Q: What does DFT (PBEsol) give for L10 NiCu (-2.4% equibiaxial strain in (001), other strain components zero)?
A: The average Fermi velocity is 3.190 10⁵ m/s, the energy difference ΔE with respect to the unstrained lattice is 17.91 meV atom⁻¹ and the mean in-plane stress σ_∥ (positive = tensile) is -11.62 GPa.

Q: What does PET-OMat-S (machine-learned potential) give for HfNbTa6Si8 (Amm2)?
A: The aggregate shear-wave velocity V_S is 2.424 km s⁻¹ and the Debye temperature derived from elastic moduli is 319.5 K.